Computed values

[r2SCAN] CaLaPd2P2 (space group P-3m1, No. 164): elastic constant (C11) = 190 GPa, elastic constant (C12) = 101 GPa, elastic constant (C13) = 46.4 GPa, elastic constant (C33) = 126 GPa, elastic constant (C44) = 37.9 GPa, elastic constant (C14) = -9.3 GPa